Task: estimate the r²SCAN result for MgTa2Ru3 in P4/mmm.
Answer: calculated band gap 0.00 eV

Q: What does r2SCAN+rVV10 give for Rb$_8$Ge$_4$Sb$_4$O$_3$S$_{13}$I$_4$ in P1?
A: The calculated band gap is 2.35 eV.